Simulation summary

- Li$_5$ZnNbN$_4$ [#59], C$_\text{N}$: the study of a defect (r2SCAN, against HSE06's band edges) defect's formation energy in mid-gap, under the growth that favours it 3.14 eV
- Sr2InReO6 [P21/c]: r2SCAN magnetic moment 0.20 μB per atom
- α-Al$_4$SiC$_4$, C$_\text{Al}$, Wyckoff position 2a at (0, 0, 0), chemical potentials most favourable to the defect: r2SCAN with HSE06 band edges (remark: further charges may be stable) formation energy with Fermi level in mid gap 2.78 eV
- VPt4Pd2 [C2/m], (100) surface, 8.6 Å film: r2SCAN mean distance to the nearest neighbour 2.654 Å, distance between the film's outermost nuclei 7.766 Å, shortest distance between two atoms 2.619 Å
- La$_3$ScO [#221]: sX-LDA density of states within about 0.2 eV of the Fermi level 0.719 states/eV per atom
- CoRh [#129]: HSE06 (remark: doubtful: it includes the strain energy of another functional's geometry) formation energy -0.07 eV per atom
- MnNi2Pd [P4/mmm]: r2SCAN magnetisation 1.28 T, spin polarisation at Fermi level -40 %
- La$_2$PdAgGe$_2$ [#187]: r2SCAN shear modulus 34.4 GPa, Young's modulus 90.7 GPa, Poisson ratio 0.32, density 7.42 g/cm³, hydrostatic bulk modulus 80.3 GPa, universal anisotropy index 0.17
- Tl$_3$MnIn$_3$Cl$_8$ [#166]: r2SCAN+U+rVV10 mean Bader charge (Tl) 0.73 e, mean Bader charge (Mn) 1.46 e, mean Bader charge (In) 0.79 e, mean Bader charge (Cl) -0.75 e
- Pt2ZnGa2, (100) film, about 14 Å thick (on the ordered crystal's own axes), with Al for the outermost Ga: r2SCAN work function 4.80 eV
- Fd$\bar{3}$m Ge(100)/I$\bar{4}$2d MgGeP$_2$(001) interface: r2SCAN+rVV10 (remark: this method missed its lab check) valence offset (film less substrate) 1.02 eV, conduction offset (film less substrate) -0.30 eV
- Mn$_3$FeAl$_4$ [#123]: r2SCAN density 5.01 g/cm³, energy above competing phases 14 meV/atom, cohesive energy 3.88 eV/atom, states at Fermi level 0.49 per eV per atom
- MgPd$_2$Si [#63]: r2SCAN states at the Fermi level 0.28 per eV per atom
- YBiO$_4$ [#15], 300 K: r2SCAN median free path (heat carriers) 21 nm, median speed (heat carriers) 2.6 km/s, median lifetime (heat carriers) 7.7 ps
- Ti$_8$Co$_2$PdSb$_4$ [#121]: r2SCAN volume 17.6 Å³ per atom
- V$_2$Mn$_3$Al [#123]: r2SCAN nearest neighbours (V–Mn) 2.57 Å, nearest neighbours (Mn–Al) 2.65 Å